Calculated properties

β-lithium aluminide, +1.5% uniaxial strain along [111] by r²SCAN => total energy per atom referenced to zero strain 1.342 meV per atom, longitudinal stress in uniaxial tension (+) or compression (−) 1.805 GPa
monoclinic Ta2TiO7 (Cm, #8) by r²SCAN => ρ_calc 6.50 g/cc, energy above the convex hull of competing phases 15 meV per atom, E_coh 7.19 eV per atom
OsAsTe (Fdd2) by r²SCAN => atomic volume 20.1 A^3/atom
trigonal ScZn2KS4 (P-3m1, #164) by r²SCAN => atomic volume 21.3 A^3/atom
cubic CuAgCoMo (F-43m, #216) by PBEsol => E_form 0.41 eV per atom
Cs3In4Bi4 (I4/mmm), wavelength: 633, thickness: 10 by r²SCAN+rVV10 => yellowness (b*) 4, C*_ab 5, solar-weighted absorptance of a planar surface 57 %, luminous transmittance in daylight (10 nm film) 34 %, hyperbolic bandwidth 0.53 eV, polarization-dependent reflectance difference (633 nm) 23 points
monoclinic Be(HCO3)(OH) (Cc, #9) by HSE06 => calculated smallest valence-to-conduction band separation at the same k-point 7.94 eV, ρ_calc 1.90 g/cc, energy above the convex hull of competing phases 53 meV per atom
L12 SnNi3 by PBEsol (remark: doubtful: the average over energy may be far from the value at the Fermi level itself, and can even change the other way) => average DOS within approximately ±0.2 eV of the Fermi level 0.701 states/eV per atom
trigonal tungsten sulfide selenide (P-3m1, #164) by derived from a calculation of masses (PBEsol's bands fitted to HSE06's, with spin-orbit coupling) => HSE06-calculated limited DOS effective mass of electrons 1.98 mₑ
plumboselite (Pb3O5Se) by r²SCAN+rVV10 => ρ_calc 8.08 g/cc, E_coh 4.15 eV per atom; vs measured: density 8.007 g/cm³ (orthorhombic, X-ray density)
MoS2 (dopant: Nb, doping density: 10^19/cm³, growth: 475 °C at anion share 0.1) by HSE06 defect energies with mass action => log₁₀ of the free-hole density n_h in cm⁻³ 17.91, solute supersaturation Δμ -0.0599 eV
monoclinic LuS2 (P21/c, #14) by HSE06 => calculated smallest valence-to-conduction band separation at the same k-point 2.27 eV, ρ_calc 6.89 g/cc, energy above the convex hull of competing phases 85 meV per atom